DFT results

formula  symmetry  system  theory  result
NdS2Tl  R-3m, No. 166  H at an interstitial site  the study of a defect (r²SCAN+rVV10, against HSE06's band edges)  formation energy of the defect with the Fermi level at mid-gap, under growth conditions that favour it 1.49 eV; H⁺ interstitial formation energy at the valence band edge 0.91 eV
Rb4SnO3  Pbca  K on Sn's site  the study of a defect (r²SCAN+rVV10, against HSE06's band edges, with one trapped carrier's self-interaction removed)  formation energy of the defect with the Fermi level at mid-gap, under growth conditions that favour it 1.02 eV
As3In4Sb  P-43m, No. 215  O at an interstitial site  the study of a defect (r²SCAN+rVV10, against HSE06's band edges)  formation energy of the defect with the Fermi level at mid-gap, under growth conditions that favour it 1.89 eV; midgap interstitial formation energy E_form relative to the elemental phase -1.03 eV
1T-S2Zr  -  Sc at the Zr position  the study of a defect (r²SCAN+rVV10, against HSE06's band edges)  formation energy of the defect with the Fermi level at mid-gap, under growth conditions that favour it 0.50 eV
Be5Se2Te3  C2, No. 5  Li at the Be position  the study of a defect (r²SCAN, against HSE06's band edges, with one trapped carrier's self-interaction removed)  formation energy of the defect with the Fermi level at mid-gap, under growth conditions that favour it 0.10 eV
CdTe2Zn  R3m, No. 160  As at the Te position  the study of a defect (r²SCAN, against HSE06's band edges)  formation energy of the defect with the Fermi level at mid-gap, under growth conditions that favour it 0.31 eV
MgAl2SnN4  Pc  C on N's site  the study of a defect (r²SCAN+rVV10, against HSE06's band edges)  formation energy of the defect with the Fermi level at mid-gap, under growth conditions that favour it 4.50 eV
NbO4Sn  Cm, No. 8  Cu at an interstitial site  the study of a defect (r²SCAN, against HSE06's band edges)  formation energy of the defect with the Fermi level at mid-gap, under growth conditions that favour it 1.39 eV; midgap interstitial formation energy E_form relative to the elemental phase 1.39 eV
Ba3WN4  Pbca  C on N's site  the study of a defect (r²SCAN, against HSE06's band edges)  formation energy of the defect with the Fermi level at mid-gap, under growth conditions that favour it 1.74 eV
CdO  Fm-3m, No. 225  O self-interstitial  the study of a defect (r²SCAN, against HSE06's band edges)  formation energy of the defect with the Fermi level at mid-gap, under growth conditions that favour it 2.77 eV; midgap interstitial formation energy E_form relative to the elemental phase 1.67 eV
alpha-BeO  -  Ne at an interstitial site  the study of a defect (r²SCAN, against HSE06's band edges)  formation energy of the defect with the Fermi level at mid-gap, under growth conditions that favour it 7.24 eV; midgap interstitial formation energy E_form relative to the elemental phase 7.24 eV
14H-CSi  P3m1, No. 156  Na at an interstitial site  the study of a defect (r²SCAN, against HSE06's band edges)  formation energy of the defect with the Fermi level at mid-gap, under growth conditions that favour it 5.17 eV